PdPS (space group Pbcn) / optB86b-vdW / total magnetic moment per atom: 0.00 μ_B/atom